Within r2SCAN shifted to the HSE06 gap, monoclinic BeYKF6 (P21/m) is found to have a long-wavelength index of refraction of 1.44, an ε_∞ of 2.08, an index of refraction at 589 nm of 1.45, a zero-frequency electronic birefringence Δn(0) of 0.013, an optical anisotropy Δn (589 nm) of 0.013 and a constringence of 110.
Within r2SCAN shifted to the HSE06 gap, tetragonal SnCaO2S (P4mm) is found to have a long-wavelength index of refraction of 2.08, an ε_∞ of 4.32, an index of refraction at 589 nm of 2.18, a zero-frequency electronic birefringence Δn(0) of 0.189, an optical anisotropy Δn (589 nm) of 0.241 and an absorption threshold for vertical transitions at α = 1 μm⁻¹ of 2.37 eV.
monoclinic PbLi2GeSe4 (Cm) was studied in r2SCAN shifted to the HSE06 gap + spin-orbit coupling, where its long-wavelength index of refraction equals 2.78, its ε_∞ equals 7.72, its index of refraction at 589 nm equals 3.34, its zero-frequency electronic birefringence Δn(0) equals 0.115, its optical anisotropy Δn (589 nm) equals 0.378 and its absorption threshold for vertical transitions at α = 1 μm⁻¹ equals 2.01 eV.
Experiment gives CaNa4P6O18 (phase not stated) a refractive index of 1.518 (at 589 nm, least principal value). monoclinic CaNa4P6O18 (C2/c) was studied in r2SCAN shifted to the HSE06 gap, where its long-wavelength index of refraction equals 1.55, its ε_∞ equals 2.41, its index of refraction at 589 nm equals 1.56, its zero-frequency electronic birefringence Δn(0) equals 0.026, its optical anisotropy Δn (589 nm) equals 0.027 and its constringence equals 82.
hexagonal ZrSe2 (P63/mmc) was studied in r2SCAN+rVV10 shifted to the HSE06 gap, where its long-wavelength index of refraction equals 3.20, its ε_∞ equals 10.3, its index of refraction at 589 nm equals 3.86, its zero-frequency electronic birefringence Δn(0) equals 0.129, its optical anisotropy Δn (589 nm) equals 1.646 and its absorption threshold for vertical transitions at α = 1 μm⁻¹ equals 1.41 eV.
triclinic C34H42Si4 (P-1) was studied in r2SCAN+rVV10 shifted to the HSE06 gap, where its long-wavelength index of refraction equals 1.87, its ε_∞ equals 3.50, its index of refraction at 589 nm equals 2.04, its zero-frequency electronic birefringence Δn(0) equals 0.550, its optical anisotropy Δn (589 nm) equals 0.932 and its absorption threshold for vertical transitions at α = 1 μm⁻¹ equals 1.85 eV.
Within r2SCAN+rVV10 shifted to the HSE06 gap, monoclinic C6H5Br3Se (C2/c) is found to have a long-wavelength index of refraction of 2.37, an ε_∞ of 5.62, an index of refraction at 589 nm of 2.87, a zero-frequency electronic birefringence Δn(0) of 0.600, an optical anisotropy Δn (589 nm) of 1.195 and an absorption threshold for vertical transitions at α = 1 μm⁻¹ of 2.45 eV.
hexagonal EuSHI (P63mc) was studied in r2SCAN+rVV10 shifted to the HSE06 gap, where its long-wavelength index of refraction equals 1.95, its ε_∞ equals 3.78, its index of refraction at 589 nm equals 2.02, its zero-frequency electronic birefringence Δn(0) equals 0.038, its optical anisotropy Δn (589 nm) equals 0.061 and its constringence equals 13.